Compound, Space group, Case, Functional, Remark, Result
Bi3TaO7, P-1, "Mn on Ta's site, site 1b at 0 0 0.5", r2SCAN with HSE06 band edges, further charges may be stable, unpaired electron count at charge +1 1; unpaired electron count at charge -1 3; unpaired electron count at charge -2 4; unpaired electron count at charge -3 5
Ba2CuN2, I4/mmm, -, r2SCAN meta-GGA, the magnetic order is undecided, maximum on-site magnetic moment 0.29 μ_B; magnetic polarization J 0.11 T; absolute value of the spin polarization at E_F 100 %; E(lowest non-FM order) − E(FM) 3.2 meV per magnetic atom
huanzalaite (magnesium tungsten oxide), -, "Vac_Mg^{0} defect, Mg-rich limit", r2SCAN meta-GGA, -, defect formation enthalpy ΔH_f 10.1 eV
Sc12Co5Al, Immm, -, r2SCAN meta-GGA, -, maximum on-site magnetic moment 1.20 μ_B; magnetic polarization J 0.00 T; absolute value of the spin polarization at E_F 0.00 %
VRhIrPt, Pmmm, -, r2SCAN meta-GGA, -, V 3d contribution to N(E_F) in states per eV per V atom 1.26; Rh 4d contribution to N(E_F) in states per eV per Rh atom 0.63; Ir 5d contribution to N(E_F) in states per eV per Ir atom 0.58; Pt 5d contribution to N(E_F) in states per eV per Pt atom 0.40
Ba2Ti3O8, C2/m, "(110)-oriented surface, O-terminated, with O and BaTi beneath", r2SCAN meta-GGA, -, vertical relaxation of surface oxygen (negative towards the centre of the slab) -0.40 Å
magnesium sulphide (MgS), F-43m, Li_i defect, HSE06 hybrid DFT, -, (1+/0) CTL above the VBM 4.43 eV; (1+/0) CTL below the CBM 0.10 eV
Ba4La3F17, P1, "Vac_Ba defect, 1a position with (x, y, z) = (0.04, 0.63, 0.79)", r2SCAN with HSE06 band edges, further charges may be stable, ZPL energy for electron capture by the -1 charge state 5.66 eV; Franck–Condon shift for electron capture at charge -1 2.83 eV; mean phonon energy of the q → q − 1 electron-capture transition with q = -1 41 meV; lower-bound estimate of the Huang–Rhys parameter S for electron trapping in charge state -1 69.1; classical barrier for nonradiative electron capture in the -1 charge state 0.71 eV; peak emission energy E_em for electron capture at charge -1 (if radiative) 2.84 eV
In2Ga3As3Sb2, Imm2, "(100)-oriented surface, d_slab = 6.3 Å", r2SCAN meta-GGA, -, specific surface energy 0.6 J/m²
ML BiOBr on a W(110) electrode, -, -, r2SCAN+rVV10, -, work per unit area to rigidly separate the interface 0.601 J/m²; interlayer spacing at the contact 2.68 Å; work function Φ of the contact 4.91 eV; vacuum level shift on adding the 2D layer -0.608 eV
CsKCd2P2, C2/m, -, r2SCAN+D3(BJ)-ATM, -, mean atomic volume 30 Å3/atom
Nb2BN, Cmcm, -, r2SCAN with the coupling to phonons, -, "γ (r2SCAN, with SOC correction if any) 4.22 mJ/(mol K²)"